Computed values

1. Zr2NiRuBi2 (space group I-42d, #122), holes in the valence band: r2SCAN + SOC (remark: The undoped crystal's own electrons and holes change the coefficient by 10 μV/K or more up to 10¹⁸ per cm³ at 600 K and up to 10¹⁹ at 900 K, and the second set's often at heavier doping and lower temperature too. Those values, of which some even have their sign reversed, hang on the gap, and on giving electrons and holes the same relaxation time. HSE06 gives these bands a gap of 0.67 eV) (S²σ/τ)_max at T = 300 K 18 ×10¹⁰ W/(m K² s), (S²σ/τ)_max at T = 600 K 44 ×10¹⁰ W/(m K² s), (S²σ/τ)_max at T = 900 K 62 ×10¹⁰ W/(m K² s)
2. YScPdPt (space group F-43m, #216): DFT (r2SCAN) spectral reflectance R(λ) at 450 nm 33 %, spectral reflectance R(λ) at 550 nm 51 %, spectral reflectance R(λ) at 633 nm 56 %, spectral reflectance R(λ) at 650 nm 57 %
3. MoS3 (space group Imma, #74): DFT (PBEsol) lowest ω_opt(Γ) (< 0 if imaginary) -137.2 cm^-1
4. HfNbF6 (space group I4/mmm, #139): AM05 near-Fermi-level density of states (DOS, window half-width ≈ 0.4 eV) 0.849 states/eV per atom
5. Ni6Cu5Ge (space group Immm): DFT (r2SCAN) unscreened plasma energy of the conduction electrons 5.13 eV, lowest bare plasma energy over all polarisations 4.61 eV, localised surface plasmon Q factor (−ε_1/ε_2) for 633 nm light 0.52, solar absorptivity of the opaque material 34 %, luminous transmittance T_lum for a 10 nm thin film 26 %, hyperbolic bandwidth 0.00 eV
6. V2CTe2 (space group P-3m1, #164): r2SCAN+rVV10 V 3d orbital occupancy per atom 3.9, vanadium 3d band centre (filled states only, Fermi level at zero) -2.53 eV, C 2p orbital occupancy per atom 3.4, carbon 2p band centre (filled states only, Fermi level at zero) -4.12 eV, Te 5s orbital occupancy per atom 1.8, tellurium 5s band centre (filled states only, Fermi level at zero) -11.64 eV
7. Sc5Pd2As (space group I4/mcm, #140): DFT (r2SCAN) electric field gradient (EFG) V_zz at arsenic nuclei 4.89 ×10²¹ V/m², As-site field-gradient asymmetry parameter 0.00, As quadrupolar coupling constant C_Q (absolute value) 36.8 MHz, highest zero-field quadrupole resonance frequency of the As nuclei 18.4 MHz
8. Ti3Co2In (space group P4/mmm, #123): DFT (r2SCAN) ratio of absorption cross-section to particle volume for a small sphere suspended in water at wavelengths of 400 to 700 nm 9.8 μm²/μm³, ratio of absorption cross-section to particle volume for a small sphere suspended in water at wavelengths of 700 to 1350 nm 5.9 μm²/μm³
9. Zn2Ga2O5 (space group Imma, #74): DFT (r2SCAN) V/N 10.2 Å³/atom
10. V2Se3 (space group C2/m, #12): r2SCAN+rVV10 elastic stiffness C46 2.2 GPa
11. Sr5Te3SSe (space group Cm): DFT (PBEsol) lowest ω_opt(Γ) (< 0 if imaginary) 54.63 cm^-1
12. zinc-blende BePo: DFT (r2SCAN) per-axis rms displacement of Be atoms from equilibrium at 298 K 0.108 Å, per-axis rms displacement of Po atoms from equilibrium at 298 K 0.089 Å
13. Sr2Pt3InGe4 (space group P-4m2, #115): DFT (r2SCAN) shortest Pt–Ge distance 2.49 Å, shortest In–Ge distance 2.71 Å, shortest Sr–Ge distance 3.32 Å
14. BaCa4Zn (space group P4/mmm, #123): DFT (r2SCAN) ε_1 at 633 nm -8.6, imaginary part of the relative permittivity at 633 nm 7.1
15. MgZr6Zn (space group P4/mmm): DFT (r2SCAN) Zr 4d orbital occupancy per atom 3.3, zirconium 4d band centre (filled states only, Fermi level at zero) -1.23 eV, Zn 3d orbital occupancy per atom 9.9, zinc 3d band centre (filled states only, Fermi level at zero) -6.71 eV
16. A15 V3Sn, Cr at the Sn position, 1 out of 8: DFT (PBEsol) near-Fermi-level density of states (DOS, window half-width ≈ 0.4 eV) 1.253 states/eV per atom